First-principles data

Task: estimate the PBE result for Co2B2O5 (P-1, triclinic).
Answer: formation energy -1.57 eV per atom